Compound & Space group & Functional & Absolute local spin moment on curium including SOC [μB] \\
\hline
LuCmTe$_3$ & #63 & r2SCAN+rVV10 & 6.70 \\